Calculated properties

Compound, Space group, Method, Volume of the conventional unit cell (14 atoms) [Å³]
RhPt2Bi4, C2/m, PET-MAD-S 1.6 (machine-learned potential), 341.4